Computed values

[r²SCAN] CuO (cupric oxide) (I4/m): elastic stiffness C11 = 113 GPa, elastic stiffness C12 = 60.3 GPa, elastic stiffness C13 = 79.4 GPa, elastic stiffness C33 = 343 GPa, elastic stiffness C44 = 57.1 GPa, elastic stiffness C66 = 29.6 GPa
[r²SCAN] BaCuInSn2 (Imm2): elastic stiffness C44 = 31.1 GPa, elastic stiffness C55 = 36.7 GPa, elastic stiffness C66 = 31.0 GPa
[r²SCAN] Fe3Rh2Ir3 (Pmmm): elastic stiffness C44 = 168 GPa, elastic stiffness C55 = 168 GPa, elastic stiffness C66 = 178 GPa
[r²SCAN] L21 Pd2MnAl: elastic stiffness C11 = 172 GPa, elastic stiffness C12 = 146 GPa, elastic stiffness C44 = 84.0 GPa
[r2SCAN+rVV10] Tm(OH)2Cl (P2_1/m): elastic stiffness C44 = 32.6 GPa, elastic stiffness C55 = 21.3 GPa, elastic stiffness C66 = 60.1 GPa, elastic stiffness C15 = -17.4 GPa, elastic stiffness C25 = 9.8 GPa, elastic stiffness C35 = -5.3 GPa
[r²SCAN] Nd6Si4S17 (P-1): elastic stiffness C44 = 24.2 GPa, elastic stiffness C55 = 15.4 GPa, elastic stiffness C66 = 24.9 GPa, elastic stiffness C14 = -3.9 GPa, elastic stiffness C15 = 6.8 GPa, elastic stiffness C16 = -2.3 GPa
[r2SCAN+U] Bi2MgMnO6 (R3): elastic stiffness C11 = 234 GPa, elastic stiffness C12 = 111 GPa, elastic stiffness C13 = 50.9 GPa, elastic stiffness C33 = 169 GPa, elastic stiffness C44 = 56.7 GPa, elastic stiffness C14 = 12.3 GPa
[r²SCAN] Sr2VO4Cl (Pbcm): elastic stiffness C44 = 34.2 GPa, elastic stiffness C55 = 21.6 GPa, elastic stiffness C66 = 30.9 GPa
[r2SCAN+rVV10] C6H6ClN5 (P21): elastic stiffness C46 = -1.1 GPa
[r²SCAN] NaBa4Bi3O12 (Im-3m): elastic stiffness C11 = 205 GPa, elastic stiffness C12 = 52.0 GPa, elastic stiffness C44 = 53.7 GPa
[r²SCAN] Mg5Ni9P7 (P-6): elastic stiffness C11 = 245 GPa, elastic stiffness C12 = 97.1 GPa, elastic stiffness C13 = 103 GPa, elastic stiffness C33 = 209 GPa, elastic stiffness C44 = 54.2 GPa
[r2SCAN+U] FeP3O11 (C2/c): elastic stiffness C11 = 65.4 GPa, elastic stiffness C12 = 14.3 GPa, elastic stiffness C13 = 7.0 GPa, elastic stiffness C22 = 21.3 GPa, elastic stiffness C23 = -0.1 GPa, elastic stiffness C33 = 45.5 GPa